Calculated properties

At the PBEsol level, MnFeNi2 (space group Pmmm) (remark: not the ground state) shows a net magnetic moment of 4.86 μB per formula unit.

At the r²SCAN level, CoRuAl₆ (space group R3m) (remark: another spin order may be lower) shows a net magnetic moment of 2.25 μB per formula unit.